Simulation summary

Q: What does r2SCAN meta-GGA give for CaVO3F (P4/nmm, #129)?
A: The volume is 12.3 Å³/atom.

Task: estimate the r²SCAN+U result for BiCo4O8 (C2/m, #12).
Answer: field gradient Vzz (Bi) -28.4 ×10²¹ V/m², field gradient's asymmetry (Bi) 0.46, quadrupole coupling size (Bi) 290 MHz and highest NQR line (Bi) 47.5 MHz

Q: What does r2SCAN meta-GGA give for Y2HfFe9 (R-3m)?
A: The magnetic moment is 1.59 μB/atom.

Q: What does HSE06 with spin–orbit coupling give for p-type conduction in NaCu3Te2 (R-3m, #166)?
A: The Seebeck coefficient at 300 K (doping 1e+18 per cm³) is 395 μV/K, the Seebeck coefficient at 300 K (doping 1e+19 per cm³) is 209 μV/K, the Seebeck coefficient at 300 K (doping 1e+20 per cm³) is 75 μV/K and the Seebeck coefficient at 300 K (doping 1e+21 per cm³) is 40 μV/K.

Task: estimate the PET-OMat-S (machine-learned potential) result for MgGa5AlN2P5 (P1, #1) (far pair).
Answer: interaction energy of the pair (negative for attraction) -0.981 eV

Q: What does r²SCAN with spin–orbit coupling give for NaCrTiO4 (Imma, #74)?
A: The magnetic anisotropy constant is 0.094 MJ/m³ and the magnetic anisotropy energy is 0.047 meV per magnetic atom.

Q: What does r2SCAN meta-GGA give for aluminum on the platinum site (Al_Pt) (site 1 of 5) in Pt12InSn3 (P4/mmm, #123) (1 in 24)?
A: The lattice constant a is 4.043 Å, the lattice constant c is 15.92 Å, the mean distance from the doped site to its 12 nearest neighbours is 2.797 Å and the change in volume per atom is -0.011 %.

Task: estimate the HSE06+BSE result for InGaO3 (Cmc21, #36) (+2% biaxial strain in the (010) plane).
Answer: refractive index at 589 nm with excitons 2.052

Task: estimate the r2SCAN meta-GGA result for HfZnGa (C2/m).
Answer: mean Bader basin volume (Hf) 15.6 Å³, mean Bader basin volume (Zn) 15.8 Å³ and mean Bader basin volume (Ga) 18.3 Å³

Task: estimate the r2SCAN meta-GGA result for wurtzite-stannite Cu2ZnGeS4.
Answer: field gradient Vzz (Cu) -1.74 ×10²¹ V/m², field gradient's asymmetry (Cu) 0.71, quadrupole coupling size (Cu) 9.27 MHz, highest NQR line (Cu) 5.01 MHz, field gradient Vzz (Zn) 1.11 ×10²¹ V/m² and field gradient's asymmetry (Zn) 0.43

Q: What does r²SCAN+rVV10 give for a self-trapped hole in Li2C6H4O8S2·2H2O (P-1)?
A: The trapping energy is 0.73 eV and the hopping barrier is 0.31 eV.

Q: What does r2SCAN meta-GGA give for Ti3Cu2Ga (P4/mmm, #123)?
A: The states at the Fermi level per eV per atom of its element (Ti 3d) is 0.89, the states at the Fermi level per eV per atom of its element (Cu 3d) is 0.13, the states at the Fermi level per eV per atom of its element (Ga 4s) is 0.015 and the states at the Fermi level per eV per atom of its element (Ga 4p) is 0.12.

Q: What does r²SCAN+U give for CaCoNpO6 (P-31c, #163)?
A: The field gradient Vzz (Ca) is -1.72 ×10²¹ V/m², the field gradient's asymmetry (Ca) is 0.00, the quadrupole coupling size (Ca) is 1.69 MHz, the highest NQR line (Ca) is 0.363 MHz, the field gradient Vzz (Co) is -2.25 ×10²¹ V/m² and the field gradient's asymmetry (Co) is 0.00.

Task: estimate the r²SCAN with HSE06 band edges result for a barium vacancy defect (v_Ba) in Ba2Hf3O8 (C2/m, #12) (in the growth that favours it most).
Answer: formation energy with Fermi level in mid gap 0.80 eV

Task: estimate the r²SCAN+D3(BJ)-ATM result for ZnAl2O4 (Cmcm, #63).
Answer: electron effective mass 0.36 m_e

Q: What does r²SCAN+rVV10 give for Cs2PdI6 (I4/mmm, #139)?
A: The hole mass (in the ab plane) is 1.1 m_e and the hole mass (along c) is 1.5 m_e.

Q: What does r2SCAN meta-GGA give for LaSc2P3 (P-3m1)?
A: The mean Bader charge (La) is 1.64 e, the mean Bader charge (Sc) is 1.73 e and the mean Bader charge (P) is -1.70 e.

Task: estimate the r2SCAN meta-GGA result for Pb2CrWO6 (Fm-3m, #225) (+0.8% uniaxial strain along [110]).
Answer: density 9.999 g/cm³, mean distance to the nearest neighbour 2.131 Å, shortest distance from O to its first shell of neighbours 1.959 Å, longest distance from O to its first shell of neighbours 1.996 Å and mean transverse strain -0.259 %

Q: What does r²SCAN+rVV10 with HSE06 band edges give for lithium antimonide (110) [Fm-3m] on a cadmium telluride (110) [F-43m] substrate?
A: The valence offset (film less substrate) is 1.06 eV and the conduction offset (film less substrate) is 0.796 eV.

Q: What does r²SCAN+rVV10 give for RbTmS2(0001) [R-3m] on top of calcium sulfide (100) [Fm-3m]?
A: The work of separation is 0.157 J/m², the shortest distance across is 3.63 Å and the interface dipole is -0.626 eV.

Q: What does PET-OMat-S (machine-learned potential) give for TaZn2Si (P4/mmm, #123)?
A: The lowest optical phonon at the zone centre (negative if imaginary) is -55.61 cm⁻¹.

Task: estimate the PBEsol+DMFT result for Ti2ZnAl (P4/mmm).
Answer: largest lasting moment of a d shell in the paramagnet 0.364 μB, largest instantaneous moment of a d shell 1.714 μB and mass enhancement of the quasiparticles 1.401

Q: What does r²SCAN+U give for BaMn2V2O8 (I41/acd)?
A: The bulk modulus is 85 GPa.

Q: What does r²SCAN+rVV10 give for WO2F2 (Cmcm, #63)?
A: The energy above hull is 0.0 meV/atom, the cohesive energy is 5.81 eV/atom, the density is 6.78 g/cm³ and the formation energy with spin-orbit coupling is -2.628 eV/atom.

Task: estimate the r²SCAN with spin–orbit coupling result for holes in Ta2PdSe6 (C2/m) (remark: The undoped crystal's own electrons and holes change the coefficient by 10 μV/K or more up to 10²⁰ per cm³ at 300 K, up to 10²⁰ at 600 K and up to 10²¹ at 900 K, and the second set's often at heavier doping and lower temperature too. Those values, of which some even have their sign reversed, hang on the overlap, and on giving electrons and holes the same relaxation time. r2SCAN can close a real gap).
Answer: highest power factor over relaxation time (300 K) 0.54 ×10¹⁰ W/(m K² s), highest power factor over relaxation time (600 K) 0.41 ×10¹⁰ W/(m K² s) and highest power factor over relaxation time (900 K) 0.65 ×10¹⁰ W/(m K² s)

Q: What does r²SCAN with spin–orbit coupling give for Ag2CdSiTeSe3 (Cm) (remark: The undoped crystal's own electrons and holes change the coefficient by 10 μV/K or more up to 10¹⁸ per cm³ at 600 K and up to 10¹⁹ at 900 K, and the second set's often at heavier doping and lower temperature too. Those values, of which some even have their sign reversed, hang on the gap, and on giving electrons and holes the same relaxation time. r2SCAN usually makes a gap too narrow. HSE06 gives these bands a gap of 1.20 eV)?
A: The undoped Seebeck coefficient (best conducting, 600 K) is -196 μV/K, the undoped Seebeck coefficient (best conducting, 900 K) is -120 μV/K, the undoped Seebeck coefficient (second, 600 K) is -519 μV/K, the undoped Seebeck coefficient (second, 900 K) is -350 μV/K, the undoped Seebeck coefficient (third, 600 K) is -519 μV/K and the undoped Seebeck coefficient (third, 900 K) is -355 μV/K.

Q: What does r2SCAN meta-GGA give for Sc2TiInO6 (R3, #146) (at 4 GPa)?
A: The computed band gap is 0.00 eV.

Q: What does r2SCAN meta-GGA give for MgIr4Zn2Sn (P4/mmm, #123)?
A: The resistivity times mean free path along worst axis is 13.3 ×10⁻¹⁶ Ω m².

Task: estimate the r²SCAN with HSE06 band edges result for Ni on Mg's site in chalcopyrite MgSiAs2 (I-42d).
Answer: transition level above valence band (+1/0) 0.08 eV, transition level below conduction band (+1/0) 1.73 eV, transition level above valence band (0/-1) 1.06 eV and transition level below conduction band (0/-1) 0.75 eV

Q: What does r2SCAN meta-GGA give for TiNbO4 (Cm, #8)?
A: The volume is 11.2 Å³/atom.

Q: What does r²SCAN+rVV10 with HSE06 band edges give for SnF3(100) [Fm-3m] on a barium orthostannate (001) [I4/mmm] substrate?
A: The valence offset (film less substrate) is 0.82 eV and the conduction offset (film less substrate) is 0.37 eV.

Task: estimate the HSE06 hybrid DFT result for lithium on the strontium site (Li_Sr) in Sr3GaN3 (P63/m, #176).
Answer: transition level above valence band (0/-1) 0.46 eV and transition level below conduction band (0/-1) 0.96 eV